{"compound": "Fr2KInBr6", "space_group": "Fm-3m", "method": "r2SCAN+rVV10", "average net Bader charge per Fr atom [e]": 0.88, "average net Bader charge per K atom [e]": 0.82, "average net Bader charge per In atom [e]": 1.56, "average net Bader charge per Br atom [e]": -0.69}